First-principles data

| Compound | Symmetry | Case | Method | Isochoric heat capacity at T = 298 K from harmonic lattice dynamics (DFT-PBEsol) [J/(mol K)] |
|---|---|---|---|---|
| AlCOSc | R-3m, no. 166 | - | PBEsol, harmonic, at constant volume | 71.6 |
| Au2HfPd | Pmmn, no. 59 | element: Au | PBEsol, harmonic, at constant volume | 97.2 |
| HfGe | Cmcm | element: Ge | PBEsol, harmonic, at constant volume | 47.2 |
| Cs2O2Zn | Ibam, no. 72 | - | PBEsol, harmonic, at constant volume | 114.0 |
| BaCdO6Ti2 | R3, no. 146 | - | PBEsol, harmonic, at constant volume | 201 |
| Mn7O12Y | Im-3, no. 204 | - | PBEsol, harmonic, at constant volume | 394 |
| Cs2O3Te | P31m, no. 157 | - | PBEsol, harmonic, at constant volume | 130.8 |
| DyNaPb2 | P4/mmm, no. 123 | - | PBEsol, harmonic, at constant volume | 98.4 |